Computed values

Within r2SCAN+rVV10, SrIr2O5 (P42/mnm) (remark: the magnetic order is undecided) is found to have a largest atom-resolved magnetic moment of 0.36 μB, a μ_0M_s of 0.19 T, an abs((N_↑ − N_↓)/(N_↑ + N_↓)) at E_F of 15 % and an energy of the lowest non-ferromagnetic order relative to the ferromagnetic state of 2 meV per magnetic atom.
Within r²SCAN, Sc7In3 (Cmmm) is found to have a largest atom-resolved magnetic moment of 0.53 μB, a μ_0M_s of 0.00 T, an abs((N_↑ − N_↓)/(N_↑ + N_↓)) at E_F of 0.00 % and an energy of the lowest non-ferromagnetic order relative to the ferromagnetic state of -10 meV per magnetic atom.
Within r2SCAN+U, Ni2MnGeO6 (R3) is found to have a largest atom-resolved magnetic moment of 2.56 μB, a μ_0M_s of 0.12 T and an energy of the lowest non-ferromagnetic order relative to the ferromagnetic state of -42 meV per magnetic atom.
SrRu2S5 (C2/m) was studied in r²SCAN (remark: the magnetic order is undecided), where its largest atom-resolved magnetic moment equals 0.49 μB, its μ_0M_s equals 0.08 T, its abs((N_↑ − N_↓)/(N_↑ + N_↓)) at E_F equals 37 % and its energy of the lowest non-ferromagnetic order relative to the ferromagnetic state equals 4 meV per magnetic atom.
Within r²SCAN, Nb2Se2S (P21/m) (remark: the magnetic order is undecided) is found to have a largest atom-resolved magnetic moment of 0.09 μB, a μ_0M_s of 0.01 T, an abs((N_↑ − N_↓)/(N_↑ + N_↓)) at E_F of 6 % and an energy of the lowest non-ferromagnetic order relative to the ferromagnetic state of 2 meV per magnetic atom.
Within r2SCAN+U, TlRuO4 (P21/c) is found to have a largest atom-resolved magnetic moment of 1.48 μB, a μ_0M_s of 0.00 T and an energy of the lowest non-ferromagnetic order relative to the ferromagnetic state of -102 meV per magnetic atom.
Within r²SCAN, Mn5Ir (Cmmm) (remark: the magnetic order is undecided) is found to have a largest atom-resolved magnetic moment of 3.82 μB, a μ_0M_s of 0.42 T, an abs((N_↑ − N_↓)/(N_↑ + N_↓)) at E_F of 15 % and an energy of the lowest non-ferromagnetic order relative to the ferromagnetic state of -296 meV per magnetic atom.
Fe8Rh3Pd (P4/nmm) was studied in r²SCAN (remark: the magnetic order is undecided), where its largest atom-resolved magnetic moment equals 3.17 μB, its μ_0M_s equals 2.04 T, its abs((N_↑ − N_↓)/(N_↑ + N_↓)) at E_F equals 53 % and its energy of the lowest non-ferromagnetic order relative to the ferromagnetic state equals -1 meV per magnetic atom.
Within r²SCAN, CoRu (Pmma) is found to have a largest atom-resolved magnetic moment of 1.68 μB, a μ_0M_s of 0.00 T, an abs((N_↑ − N_↓)/(N_↑ + N_↓)) at E_F of 0.00 % and an energy of the lowest non-ferromagnetic order relative to the ferromagnetic state of -28 meV per magnetic atom.
Within r²SCAN, MgUF6 (Fm-3m) (remark: the magnetic order is undecided) is found to have a largest atom-resolved magnetic moment of 1.66 μB, a μ_0M_s of 0.16 T and an energy of the lowest non-ferromagnetic order relative to the ferromagnetic state of 0.0 meV per magnetic atom.
Within r²SCAN, TlNi2Te2 (I4/mmm) is found to have a largest atom-resolved magnetic moment of 0.51 μB, a μ_0M_s of 0.11 T, an abs((N_↑ − N_↓)/(N_↑ + N_↓)) at E_F of 17 % and an energy of the lowest non-ferromagnetic order relative to the ferromagnetic state of 5 meV per magnetic atom.
Fe5Ni7 (P4/mmm) was studied in r²SCAN, where its largest atom-resolved magnetic moment equals 2.96 μB, its μ_0M_s equals 1.67 T, its abs((N_↑ − N_↓)/(N_↑ + N_↓)) at E_F equals 65 % and its energy of the lowest non-ferromagnetic order relative to the ferromagnetic state equals 11 meV per magnetic atom.
MnAl3 (P63/mmc) was studied in r²SCAN, where its largest atom-resolved magnetic moment equals 2.77 μB, its μ_0M_s equals 0.48 T, its abs((N_↑ − N_↓)/(N_↑ + N_↓)) at E_F equals 23 % and its energy of the lowest non-ferromagnetic order relative to the ferromagnetic state equals 4 meV per magnetic atom.
6H-perovskite Ba3BiRu2O9 was studied in r²SCAN, where its largest atom-resolved magnetic moment equals 1.38 μB, its μ_0M_s equals 0.00 T and its energy of the lowest non-ferromagnetic order relative to the ferromagnetic state equals -10 meV per magnetic atom.
Within r2SCAN+U, Na2Ni3(PO4)2(OH)2 (C2/m) is found to have a largest atom-resolved magnetic moment of 1.69 μB, a μ_0M_s of 0.00 T and an energy of the lowest non-ferromagnetic order relative to the ferromagnetic state of -3 meV per magnetic atom.
Within r2SCAN+U, La8Ti5ReO24 (R-3) is found to have a largest atom-resolved magnetic moment of 1.32 μB, a μ_0M_s of 0.00 T and an energy of the lowest non-ferromagnetic order relative to the ferromagnetic state of -25 meV per magnetic atom.